Simulation summary

Within DFT-PBE, PtCuAl4 (space group P4/mmm) is found to have a volume of the conventional unit cell of 103.1 Å³ and a number of atoms in the cell of 6.
Within DFT-HSE06, Cs3RbSe2 (space group P-4m2) is found to have a unit cell volume of 292.7 Å³, a number of formula units Z of 1 and a volume per atom of 48.79 Å³.
tin dioxide (space group P3₁21, no. 152) was studied in r²SCAN+D3(BJ), where its unit cell volume (Z = 3) equals 143.0 Å³.
Within DFT-r2SCAN, ordered In₀.₈Al₀.₂As (space group I4̄, no. 82) is found to have a unit cell volume of 544.3 Å³ and a number of atoms in the cell of 20.
ordered Na₀.₅Li₀.₅YC (space group I4/mmm, no. 139) was studied in DFT-r2SCAN, where its unit cell volume (12 atoms) equals 244.9 Å³.
ZnWB₄C₁₆N₁₆ (space group P3̄m1, no. 164) was studied in r²SCAN+rVV10, where its volume of the conventional unit cell (Z = 1) equals 554.8 Å³.
Ba₂LaSbO₆ (space group R3̄, no. 148) was studied in DFT-PBEsol, where its conventional cell volume (hexagonal axes) equals 476.8 Å³ and its number of atoms in the cell equals 30.
Ti₂InCN₂ (space group Cm, no. 8) was studied in PET-OMat-S (machine-learned potential), where its unit cell volume equals 264.7 Å³ and its number of atoms in the cell equals 24.